| crystal | symmetry | case | functional | result |
|---|---|---|---|---|
| monoclinic Pt3Se5Te5V2 | Cm | two-dimensional (2D) nanosheet, 2L | rVV10 | total magnetic moment per atom 0.12 μB/atom |
| YbNi2Si2 | I4/mmm | +0.75% biaxial strain in the (100) plane | DFT (r2SCAN) | volume 14.8 A^3/atom |